Computed values

Task: estimate the PBE result for Ce$_{2}$B$_{7}$C in #100.
Answer: total magnetic moment per formula unit 0.00 μB

Task: estimate the r2SCAN result for SnTi$_{4}$B$_{4}$S in #160.
Answer: total magnetic moment 0.00 μB/formula unit

Q: What does PBEsol give for intermetallic HfTa$_{3}$Mn$_{2}$Au$_{18}$ in #107 (remark: another spin order may be lower)?
A: The net moment is 10.31 μB/formula unit.

Task: estimate the r2SCAN result for BaPtV2O8 in C2/m.
Answer: magnetic moment 0.00 μB/formula unit

Task: estimate the revTPSS result for rhombohedral Al$_{4}$C$_{3}$.
Answer: magnetic moment per formula unit 0.00 μB

Task: estimate the r2SCAN result for Al2TeO6 in P-31m.
Answer: total spin moment per formula unit 0.00 μB

Q: What does r²SCAN+rVV10 give for Bi$_{3}$LiO$_{4}$I$_{2}$ in #63?
A: The magnetic moment per formula unit is 0.00 μB.

Task: estimate the r2SCAN result for the scandium thorium sulfide Sc$_{2}$ThS$_{4}$ in #10.
Answer: magnetic moment per formula unit 0.00 μB

Task: estimate the r²SCAN+rVV10 result for In$_{8}$As$_{7}$P in #216.
Answer: net moment 0.00 μB/formula unit

Task: estimate the r²SCAN+rVV10 result for AlHf$_{3}$C$_{2}$ MAX phase.
Answer: total magnetic moment 0.00 μB/formula unit

Q: What does r2SCAN give for intermetallic Fe$_{4}$Al in #87?
A: The magnetic moment per formula unit is 10.17 μB.

Task: estimate the LDA result for B2 AlFe.
Answer: total spin moment per formula unit 0.63 μB

Q: What does r2SCAN give for intermetallic Zr$_{3}$Tc$_{2}$Ga in #164?
A: The total spin moment per formula unit is 0.00 μB.

Q: What does r2SCAN give for HgScTe in P4/nmm?
A: The magnetic moment is 0.00 μB/formula unit.

Task: estimate the rSCAN result for PdCoGaAl in P4mm (remark: another spin order may be lower).
Answer: total magnetic moment 0.89 μB per formula unit

Task: estimate the r²SCAN+U result for the calcium iron rhenium oxide Ca$_{3}$Fe$_{2}$Re$_{2}$O$_{12}$ in #1.
Answer: magnetic moment 0.00 μB per formula unit

Task: estimate the r2SCAN result for Mg$_{5}$Ca$_{3}$Si$_{8}$O$_{24}$ in #1.
Answer: net magnetic moment per formula unit 0.00 μB

Task: estimate the HSE06 result for intermetallic HfNi$_{6}$Zn in #187 (remark: another spin order may be lower).
Answer: net moment 1.72 μB per formula unit

Task: estimate the r²SCAN+D4 result for Mo$_{2}$B$_{2}$TeSe$_{5}$ in #156.
Answer: magnetic moment 0.00 μB/formula unit

Task: estimate the r2SCAN result for beta-AlAgO$_{2}$.
Answer: net magnetic moment 0.00 μB per formula unit

Q: What does r²SCAN+rVV10 give for the potassium ruthenium oxide KRuO$_{2}$ in #12 (remark: the magnetic order is undecided)?
A: The magnetic moment is 1.0 μB/formula unit.

Task: estimate the r2SCAN result for the rubidium niobium fluoride RbNbF$_{6}$ in #225.
Answer: total spin moment 0.00 μB per formula unit

Q: What does HSE06 give for the cesium gold selenide CsAu$_{3}$Se$_{2}$ in #164?
A: The total magnetic moment per formula unit is 0.00 μB.

Q: What does r2SCAN give for the lanthanum scandium iron oxide La$_{2}$ScFeO$_{6}$ in #148 (remark: other calculations of this phase find no net moment)?
A: The total magnetic moment is 1.0 μB per formula unit.